crystal	symmetry	system	functional	remark	result	expt.
Ba2Bi2O7	Imma	Cl on O's site, site 4e at 0 0.25 0.85	HSE06	further charges may be stable	charge-state transition level (+/0) referenced to the VBM 1.42 eV; charge-state transition level (+/0) under the CBM 0.01 eV	-
BaLa2O4	Fd-3m	interstitial H	r²SCAN with HSE06 band edges	-	charge-state transition level (+/-) referenced to the VBM 3.37 eV; charge-state transition level (+/-) under the CBM 1.47 eV	-
orthorhombic ZrClBr2	Ama2	-	rev-vdW-DF2	doubtful: it includes the strain energy of another functional's geometry	formation enthalpy -1.75 eV/atom	-
trigonal ordered Cs1.5K0.5MnCl4	P-3m1	-	r²SCAN+U+rVV10	-	E above hull 66 meV/atom; ρ_calc 2.93 g/cm³	-
LaAl4	I4/mmm	neutral B interstitial, 25-atom cell, La-rich	LDA	doubtful: it includes the strain energy of another functional's geometry	formation energy E_f 1.67 eV	-
tetragonal Sc2Hf2Sn2N	I4/mmm	-	r2SCAN	-	DOS(EF) 0.66 per eV per atom	-
Pb2Bi2Te5	P-3m1	-	r²SCAN+rVV10	-	ħω_p 0.93 eV; rms Fermi velocity ⟨v_F²⟩^(1/2) 4.30 ×10⁵ m/s; λ × ρ0 263 ×10⁻¹⁶ Ω m²; minimum plasma energy ħω_p 0.52 eV; largest principal plasma frequency 1.08 eV; ρ × λ (best axis) 198 ×10⁻¹⁶ Ω m²	-
cubic Co21Al2B6	Fm-3m	-	r2SCAN	-	ħω_p 2.65 eV; rms Fermi velocity ⟨v_F²⟩^(1/2) 1.83 ×10⁵ m/s; λ × ρ0 16.4 ×10⁻¹⁶ Ω m²; degree of transport spin polarisation 59 %	-
CdAlBiTe	R3m	-	PBEsol	-	G_VRH 18.32 GPa; E_VRH 47.95 GPa; stiffness matrix element C11 69.17 GPa; stiffness matrix element C12 29.34 GPa; stiffness matrix element C13 25.42 GPa; stiffness matrix element C33 78.17 GPa	-
orthorhombic LaY2Ni3In3	Amm2	-	r2SCAN	-	bare intraband plasma frequency ħω_p 3.24 eV; minimum unscreened plasma energy over polarizations 2.49 eV; lowest volume plasmon energy Ep 12.85 eV; localized surface plasmon resonance quality factor −ε1/ε2 at 633 nm 0.02; solar absorptance αs (opaque) 43 %; visible light transmission (VLT) through a 10 nm film 24 %	-
calcium hafnate–LaGaxIn1−xO3 (x = 0.75) heterointerface grown on SrTiO3(001)	-	-	a dielectric-dependent hybrid with spin–orbit coupling	this method failed a lab check: barrier for electrons	ΔEc (second layer relative to the first layer) -0.695 eV	-
hexagonal Hf5Si3(10-11)	P63/mcm	-	r²SCAN+rVV10	-	surface formation energy 2.46 J m-2	-
P63/mmc Ru2B3(10-12) on P-3m1 TiS2(0001)	-	-	r²SCAN+rVV10 with HSE06 band edges	this method failed a lab check: a barrier's change between two metals on one substrate	n-type Schottky barrier height 0.25 eV; p-type Schottky barrier height 0.37 eV	-
HfSn2O6	P-31m	+2.4% uniaxial strain along [0001]	LDA	-	ΔE vs. the undeformed cell 2.905 meV/atom; tension-positive uniaxial stress 3.293 GPa	-
La8Bi3Te4Se	R-3m	-	r²SCAN+rVV10	-	interband part of Im ε(ω) at a photon energy of 0.5 eV 16; interband part of Im ε(ω) at a photon energy of 0.75 eV 4.7; interband part of Im ε(ω) at a photon energy of 1 eV 2.1; interband part of Im ε(ω) at a photon energy of 1.25 eV 1.7; interband part of Im ε(ω) at a photon energy of 1.5 eV 2.1; interband part of Im ε(ω) at a photon energy of 2 eV 5.5	-
kesterite Ag2ZnGeS4	-	-	r²SCANh	-	atomic volume 21.5 Å³ per atom	-
cubic samarium nitride	Fm-3m	-	r2SCAN	4f levels left out	ρ_calc 8.46 g/cm³	density 8.5 g/cm³
rhombohedral Ag4Al3(11-20)	R3m	5.8 Å film	r2SCAN	doubtful	density of states N(E) averaged over approximately EF ± 0.2 eV 0.248 states/eV per atom	-
tetragonal Ca3GeSe4	P4/mmm	on the lattice of Ca3SnSe4	PBEsol	-	stiffness matrix element C33 100.4 GPa; stiffness matrix element C44 23.65 GPa; νH 0.215; polycrystalline longitudinal sound velocity 4.584 km s⁻¹; vt (polycrystal) 2.763 km s⁻¹; elastic-constant Debye temperature TD 308.0 K	-
tetragonal U3Al2Si3	I4cm	-	r2SCAN	-	max. atomic-sphere spin moment ms 2.33 Bohr magnetons; average spin splitting within 1 eV below the valence band maximum 0.036 eV; average spin splitting within 1 eV above the conduction band minimum 0.043 eV; maximal spin polarization P of the charge current 15 %; energy change from the most favourable altermagnetic order to the most favourable competing order 0.1 meV per magnetic atom	-
orthorhombic Zr2TiB6	Pbam	-	r2SCAN	-	calculated band-gap energy 0.00 eV	-
La0.66Hf0.17Zr0.17Ox glass	-	-	r2SCAN	a learned potential made the glass	static k value 25.016	-
monoclinic Ni2Al9	P21/c	-	PBEsol	-	density of states N(E) averaged over approximately EF ± 0.4 eV 0.333 states/eV per atom	-
tetragonal FeRh4PdGa2	P4/mmm	-	r2SCAN	-	reflectivity (450 nm) 58 %; reflectivity (550 nm) 59 %; reflectivity (633 nm) 59 %; reflectivity (650 nm) 59 %	-